{"formula": "tetragonal Cr1 Mn2 V1", "sg": "P4/mmm, #123", "xc": "r2SCAN+SOC", "spin contribution to the magnetization [T]": 0.20}
{"formula": "trigonal Ag1 O6 Sb1 Te1", "sg": "P3̄1c, #163", "xc": "r2SCAN", "dE_g/dP [meV/GPa]": -70.0, "calculated band gap volume deformation potential [eV]": 4.34, "calculated derivative of the smallest direct gap with respect to ln V [eV]": 4.34, "bulk modulus of elasticity [GPa]": 62.0}